C₁₈H₁₅N₅O (space group P1̄) was studied in r2SCAN+rVV10, where its electron mass (at 16° from the normal to the ac plane) equals 4.8 m_e, its electron mass (at 14° from [10−1]) equals 10 m_e and its electron mass (at 21° from [101]) equals 15 m_e.
Within r2SCAN+rVV10, Tl₃OAt (space group P6₃/mmc) is found to have an electron mass (in the ab plane) of 0.16 m_e and an electron mass (along c) of 2.1 m_e.
Within r2SCAN meta-GGA, GaCmO3 (space group Pnma) is found to have an electron mass (along a) of 0.36 m_e, an electron mass (along b) of 0.42 m_e and an electron mass (along c) of 0.44 m_e.
Within r2SCAN meta-GGA, Na₂HgThS₄ (space group P2/m) is found to have an electron mass (along b) of 0.29 m_e, an electron mass (at 2° from the normal to the bc plane) of 0.31 m_e and an electron mass (at 2° from c) of 0.56 m_e.
Within r2SCAN+rVV10, CsRb₂BP₂ (space group C2/c) is found to have an electron mass (along b) of 0.48 m_e, an electron mass (at 8° from the normal to the ab plane) of 0.55 m_e and an electron mass (at 8° from a) of 0.70 m_e.
Within r2SCAN+U, RbCaCrO₄ (space group P2₁/m) is found to have an electron mass (along b) of 3.2 m_e and an electron mass (along a) of 3.6 m_e.
C₁₆H₁₄O₁₀ (space group P1̄) was studied in r2SCAN+rVV10, where its electron mass (at 11° from [1−10]) equals 1.1 m_e, its electron mass (at 20° from [110]) equals 5.3 m_e and its electron mass (at 12° from c) equals 7.5 m_e.
Li₃Ce₂YSe₆ (space group C2/m) was studied in r2SCAN meta-GGA, where its electron mass (at 3° from the normal to the ab plane) equals 0.86 m_e, its electron mass (along b) equals 0.99 m_e and its electron mass (at 3° from a) equals 1.0 m_e.
Within r2SCAN meta-GGA, KSi₂O₄(OH) (space group C2/m) is found to have an electron mass (at 16° from the normal to the ab plane) of 0.57 m_e and an electron mass (across that direction) of 0.53 m_e.
NaCaBiF₆ (space group P3) was studied in r2SCAN meta-GGA, where its electron mass (in the ab plane) equals 1.1 m_e and its electron mass (along c) equals 0.76 m_e.
Within r2SCAN meta-GGA, K₃TbSi₂O₇ (space group P6₃/mcm) is found to have an electron mass (in the ab plane) of 0.62 m_e and an electron mass (along c) of 0.52 m_e.
InGaO₃ (space group R3̄) was studied in r2SCAN meta-GGA, where its electron mass (in the ab plane) equals 0.22 m_e and its electron mass (along c) equals 0.22 m_e.
Within r2SCAN+rVV10, Sc₂Te₃ (space group C2/c) is found to have an electron mass (at 2° from [101]) of 0.24 m_e, an electron mass (along b) of 0.27 m_e and an electron mass (along [10−1]) of 1.7 m_e.
C₂H₂AgN₇O₄ (space group P2₁2₁2₁) was studied in r2SCAN+rVV10, where its electron mass (along a) equals 5.1 m_e, its electron mass (along c) equals 6.9 m_e and its electron mass (along b) equals 17 m_e.
Sr₃Ir₂H₁₂ (space group P3̄m1) was studied in r2SCAN meta-GGA, where its electron mass (in the ab plane) equals 0.78 m_e and its electron mass (along c) equals 1.3 m_e.
Rb2PtO2 (space group I4/mmm) was studied in r2SCAN meta-GGA, where its electron mass (in the ab plane) equals 14 m_e and its electron mass (along c) equals 12 m_e.